Simulation summary

Crystal  Symmetry  Case  Functional  G0W0 correction to the HSE06 band gap [eV]
Cs₂Sn₂O₃  R3̄m  start: HSE06  derived from G₀W₀@HSE06  0.96
Rb₂AgVS₄  Fddd  start: HSE06  derived from G₀W₀@HSE06  0.57